- C₃₄H₂₀CaO₈ (space group P-1, #2): r2SCAN+rVV10 shortest H–O bond length 1.02 Å, shortest H–C bond length 1.08 Å, shortest C–O bond length 1.23 Å, shortest C–C distance 1.38 Å, shortest Ca–O bond length 2.31 Å
- Mn₂Se₂S (space group R-3m, #166): r2SCAN+rVV10 shortest Mn–Se bond length 2.49 Å, shortest Mn–S bond length 2.58 Å
- CaVAs₂O₇ (space group P2₁/c, #14): r2SCAN+U shortest V–O bond length 1.62 Å, shortest As–O bond length 1.67 Å, shortest Ca–O bond length 2.29 Å
- Ti₄C₂SbS (space group P-6m2, #187): r2SCAN meta-GGA shortest Ti–C bond length 2.15 Å, shortest Ti–S bond length 2.51 Å, shortest Ti–Sb bond length 2.90 Å
- Tl₂ZnFeF₆ (space group Immm, #71): r2SCAN+U shortest Zn–F bond length 2.04 Å, shortest Fe–F bond length 2.08 Å, shortest Tl–F bond length 2.90 Å
- TlCoCrF₆ (space group Cm, #8): r2SCAN+U shortest Cr–F bond length 1.89 Å, shortest Co–F bond length 2.01 Å, shortest Tl–F bond length 2.74 Å
- Ra₂PaAmO₆ (space group Fm-3m, #225): r2SCAN meta-GGA shortest Pa–O bond length 2.18 Å, shortest Am–O bond length 2.32 Å, shortest Ra–O bond length 3.18 Å
- Sc₈O₃N₅ (space group R-3m, #166): r2SCAN meta-GGA shortest Sc–N bond length 2.21 Å, shortest Sc–O bond length 2.27 Å
- Mg₄AgAu (space group C2/m, #12): r2SCAN meta-GGA shortest Mg–Au bond length 2.81 Å, shortest Mg–Ag bond length 2.85 Å
- BaNi₁₀P₆ (space group Cmce, #64): r2SCAN meta-GGA shortest Ni–P bond length 2.19 Å, shortest Ba–P bond length 3.23 Å
- La₂PdCu₃Sb₄ (space group P-4m2, #115): r2SCAN meta-GGA shortest Cu–Sb bond length 2.51 Å, shortest Pd–Sb bond length 2.69 Å, shortest La–Pd bond length 3.39 Å
- CoFeRhS₄ (space group P4₁22, #91): r2SCAN meta-GGA shortest Co–S bond length 2.22 Å, shortest Rh–S bond length 2.37 Å, shortest Fe–S bond length 2.41 Å
- KPb₂Br₅ (space group I4/mcm, #140): r2SCAN+rVV10 shortest Pb–Br bond length 2.92 Å, shortest K–Br bond length 3.51 Å
- Ti₅VRu₆ (space group Immm, #71): r2SCAN meta-GGA shortest Ti–Ru bond length 2.62 Å, shortest V–Ru bond length 2.62 Å
- Li₂Fe₅(PO₄)₄ (space group P-1, #2): r2SCAN+U shortest P–O bond length 1.51 Å, shortest Fe–O bond length 1.92 Å, shortest Li–O bond length 1.96 Å
- Na₂CeThTe₄ (space group P2/m, #10): r2SCAN+rVV10 shortest Th–Te bond length 3.15 Å, shortest Na–Te bond length 3.19 Å, shortest Ce–Te bond length 3.20 Å
- C18H9Cl2F3N4O (space group P21): r2SCAN+rVV10 shortest C–C distance 1.38 Å, shortest C–Cl bond length 1.72 Å
- Tl2AgCuCl4 (space group I-42m): r2SCAN+rVV10 shortest Cu–Cl bond length 2.36 Å, shortest Ag–Cl bond length 2.61 Å, shortest Tl–Cl bond length 3.16 Å
- KTlBaF₆ (space group P-31c, #163): r2SCAN meta-GGA shortest Tl–F bond length 2.18 Å, shortest Ba–F bond length 2.61 Å, shortest K–F bond length 2.62 Å
- vuagnatite (CaAlSiO₄(OH)): r2SCAN meta-GGA shortest H–O bond length 1.02 Å, shortest Si–O bond length 1.62 Å, shortest Al–O bond length 1.84 Å, shortest Ca–O bond length 2.32 Å
- Zr₆Rh₅Zn (space group Immm, #71): r2SCAN meta-GGA shortest Zr–Rh bond length 2.65 Å, shortest Zr–Zn bond length 2.84 Å
- Cs₃LaBi₂Se₆ (space group C2/m, #12): r2SCAN+rVV10 shortest Bi–Se bond length 2.97 Å, shortest La–Se bond length 3.03 Å, shortest Cs–Se bond length 3.55 Å
- Th₂Mn₁₂P₇ (space group P-6, #174): r2SCAN meta-GGA shortest Mn–P bond length 2.32 Å, shortest Th–P bond length 2.96 Å
- LaAm5N6 (space group C2/m): r2SCAN meta-GGA shortest Am–N bond length 2.41 Å, shortest La–N bond length 2.62 Å
- AcGa (space group Cmcm, #63): r2SCAN meta-GGA shortest Ga–Ga distance 2.67 Å, shortest Ac–Ga bond length 3.35 Å
- HfNbMnFe (space group P4mm): r2SCAN meta-GGA shortest Nb–Mn bond length 2.63 Å, shortest Nb–Fe bond length 2.65 Å, shortest Hf–Fe bond length 2.72 Å
- CuCoCl₃ (space group C2/m, #12): r2SCAN+U+rVV10 shortest Cu–Cl bond length 2.21 Å, shortest Co–Cl bond length 2.22 Å
- ordered CoSe₁.₅S₀.₅ (space group C2/m, #12): r2SCAN+rVV10 shortest Co–S bond length 2.21 Å, shortest Co–Se bond length 2.34 Å
- LaPt₃B (space group Imma, #74): r2SCAN meta-GGA shortest Pt–B bond length 2.20 Å, shortest La–Pt bond length 3.10 Å
- LaIrGa5 (space group P4/mmm): r2SCAN meta-GGA shortest Ir–Ga bond length 2.57 Å, shortest Ga–Ga distance 2.64 Å, shortest La–Ga bond length 3.11 Å
- ZrPt₇ (space group I4/mmm, #139): r2SCAN meta-GGA shortest Pt–Pt distance 2.79 Å, shortest Zr–Pt bond length 2.81 Å
- AgCoS2 (space group R-3m): r2SCAN meta-GGA shortest Co–S bond length 2.25 Å, shortest Ag–S bond length 2.38 Å